DFT results

Formula  Space group  Method  Remark  Highest magnetic moment on any atom [μ_B]  Spontaneous magnetization [T]  Magnitude of the spin polarization at the Fermi level [%]  Magnetic energy difference ΔE = E_other − E_FM (lowest-energy other order) [meV per magnetic atom]
Rh₃F₄  P-1, triclinic  r²SCAN  the magnetic order is undecided  1.03  0.05  2  0.0